First-principles data

TaIr$_3$ in R-3m
functional: r²SCAN+SOC
average DOS within approximately ±0.4 eV of the Fermi level: 0.374 states/eV per atom

Zr$_3$O in R-3c, Co$_{Zr}$ center, 1/24 substitution
functional: DFT (PBEsol)
average DOS within approximately ±0.4 eV of the Fermi level: 0.686 states/eV per atom
spin polarization near E$_F$: -0.54 %
total spin moment m$_s$ of the cell: 0.773 Bohr magnetons
highest spin moment of any atom: 0.719 Bohr magnetons

M'-type yttrium tantalate
functional: r²SCANh
remark: without LO-TO splitting
top zone-centre optical mode: 827 1/cm
observed: highest zone-centre phonon 818 cm⁻¹ (M' (modified monoclinic), powder, Raman-active modes only, Raman spectroscopy)

Ba(OH)$_2$·H$_2$O in Pmc2$_1$
functional: r²SCAN+rVV10
Ba-site V$_{zz}$: 10.5 ×10²¹ V/m²
Ba quadrupolar asymmetry parameter η$_Q$: 0.52
Ba quadrupolar coupling constant C$_Q$ (absolute value): 59.8 MHz
highest pure quadrupole resonance frequency of barium: 31.2 MHz